Crystal, Symmetry, Functional, Result
W2SSe3, P3m1, rev-vdW-DF2, volume of the unit cell 121.0 Å³; number of atoms in the cell 6
TaMoRu₃Ag₃, "P6̄m2, No. 187", PET-OMAD-S (machine-learned potential), conventional cell volume (8 atoms) 119.7 Å³; volume per atom 14.96 Å³
Cs₂KRbTe₄Se₂, "Cm, No. 8", DFT (PBEsol), volume of the unit cell 772.3 Å³; number of formula units Z 2
Ge₂AsScO₅, "P3m1, No. 156", rev-vdW-DF2, unit-cell volume 131.5 Å³; number of formula units Z 1
Zr₅NiPt₂, "P4̄m2, No. 115", EAM (force field), unit-cell volume (8 atoms) 159.0 Å³; volume per atom 19.87 Å³
L12 AgAu3, Pm-3m, DFT (r2SCAN), unit cell volume (4 atoms) 69.66 Å³
Ni3Pb, Pm-3m, MACE-MPA-0 (machine-learned potential), unit cell volume 55.05 Å³; number of atoms in the cell 4
Si₃C, "R3m, No. 160", DFT (r2SCAN), conventional cell volume (hexagonal axes) 176.5 Å³; number of formula units Z 3